Computed values

Nb3O2N in P4/mmm, no. 123 by MACE-MPA-0 (machine-learned potential) → energy relative to the composition-weighted average of NbO and NbN in their Pm-3m forms 25.75 meV atom⁻¹